Simulation summary

| Crystal | Space group | Theory | Result |
|---|---|---|---|
| triclinic Co$_{25}$Ba$_6$S$_{27}$ | P-1 | r²SCAN | elastic constant (C44) 36.9 GPa; elastic constant (C55) 36.6 GPa; elastic constant (C66) 35.2 GPa; elastic constant (C14) -0.2 GPa; elastic constant (C15) -0.6 GPa; elastic constant (C16) -1.9 GPa |
| PdPt5Ag2 | I4/mmm | r²SCAN | elastic constant (C11) 254 GPa; elastic constant (C12) 196 GPa; elastic constant (C13) 164 GPa; elastic constant (C33) 248 GPa; elastic constant (C44) 60.6 GPa; elastic constant (C66) 106 GPa |
| triclinic WVMnO$_6$ | P-1 | r2SCAN+U | elastic constant (C45) -1.3 GPa; elastic constant (C46) -0.8 GPa; elastic constant (C56) -3.2 GPa |
| ZrNbBi | I4/mmm | r²SCAN | elastic constant (C11) 120 GPa; elastic constant (C12) 110 GPa; elastic constant (C13) 82.3 GPa; elastic constant (C33) 229 GPa; elastic constant (C44) 23.1 GPa; elastic constant (C66) 105 GPa |
| monoclinic ordered FeTe$_{1.5}$S$_{0.5}$ | Pm | r²SCAN | elastic constant (C46) 9.4 GPa |
| orthorhombic Ag$_3$LaCa | Cmcm | r²SCAN | elastic constant (C11) 52.5 GPa; elastic constant (C12) 33.8 GPa; elastic constant (C13) 37.3 GPa; elastic constant (C22) 76.9 GPa; elastic constant (C23) 54.0 GPa; elastic constant (C33) 78.7 GPa |
| rhombohedral Sn$_2$Nb$_3$Ti$_3$ | R32 | r²SCAN | elastic constant (C11) 192 GPa; elastic constant (C12) 111 GPa; elastic constant (C13) 127 GPa; elastic constant (C33) 170 GPa; elastic constant (C44) 48.2 GPa; elastic constant (C14) 10.3 GPa |
| monoclinic CsCl$_4$ | P2$_1$/c | r2SCAN+rVV10 | elastic constant (C11) 18.8 GPa; elastic constant (C12) 10.5 GPa; elastic constant (C13) 9.0 GPa; elastic constant (C22) 23.5 GPa; elastic constant (C23) 6.9 GPa; elastic constant (C33) 17.8 GPa |
| triclinic NH$_4$Ge$_3$O$_8$B | P-1 | r²SCAN | elastic constant (C44) 17.5 GPa; elastic constant (C55) 30.7 GPa; elastic constant (C66) 21.8 GPa; elastic constant (C14) 14.8 GPa; elastic constant (C15) 4.8 GPa; elastic constant (C16) 6.3 GPa |
| monoclinic C$_6$H$_{11}$NO$_4$ | C2 | r2SCAN+rVV10 | elastic constant (C46) -0.1 GPa |
| orthorhombic GaRhLa | Pnma | r²SCAN | elastic constant (C44) 39.6 GPa; elastic constant (C55) 25.3 GPa; elastic constant (C66) 39.7 GPa |
| triclinic C$_{10}$H$_{10}$N$_4$ | P-1 | r2SCAN+rVV10 | elastic constant (C44) 15.3 GPa; elastic constant (C55) 7.5 GPa; elastic constant (C66) 8.7 GPa; elastic constant (C14) 1.0 GPa; elastic constant (C15) -0.2 GPa; elastic constant (C16) 0.0 GPa |
| triclinic MnV$_3$P$_6$O$_{24}$ | P1 | r2SCAN+U | elastic constant (C45) 1.3 GPa; elastic constant (C46) -10.6 GPa; elastic constant (C56) -6.3 GPa |
| monoclinic CaSnO$_3$ (calcium metastannate) | C2/c | r²SCAN | elastic constant (C46) 3.5 GPa |
| monoclinic ordered ZnSnSb$_{1.5}$As$_{0.5}$ | C2 | r2SCAN+rVV10 | elastic constant (C44) 38.0 GPa; elastic constant (C55) 26.2 GPa; elastic constant (C66) 37.6 GPa; elastic constant (C15) -8.4 GPa; elastic constant (C25) -0.1 GPa; elastic constant (C35) 8.7 GPa |
| monoclinic RhCoSe$_4$ | P2/m | r2SCAN+rVV10 | elastic constant (C44) 29.4 GPa; elastic constant (C55) 17.0 GPa; elastic constant (C66) 20.5 GPa; elastic constant (C15) -0.7 GPa; elastic constant (C25) -7.4 GPa; elastic constant (C35) 5.1 GPa |